DFT results

## Zr₈N₅(101) surface (space group P4̄m2, tetragonal), outermost layer half a plane of Zr, subsurface Zr₂N
r²SCAN results
work function: 2.86 eV

## FeCoAl₂(110) surface (space group P4/mmm, tetragonal)
r²SCAN results
work function: 4.78 eV